The (110) face of AuSn₄Sb₂ (C2/m, #12) (film 7.9 angstroms in thickness) was studied in PBEsol, where its surface energy σ equals 0.33 J m⁻². Interstitial H in 2H-WSe2 (P63/mmc) was studied in r2SCAN+rVV10 with HSE06 band edges, where its (1+/0) thermodynamic transition level above the valence band edge equals 1.17 eV, its (1+/0) thermodynamic transition level below the conduction band edge equals 0.34 eV, its (0/1-) thermodynamic transition level above the valence band edge equals 1.45 eV and its (0/1-) thermodynamic transition level below the conduction band edge equals 0.05 eV. Fr₂NbSeI₄Cl (I4mm, #107) was studied in r²SCAN, where its heat of formation equals -1.37 eV atom⁻¹. BAlN2 (Pca21) (+3% biaxial strain in the (001) plane) was studied in TPSS, where its theoretical direct band gap equals 4.080 eV.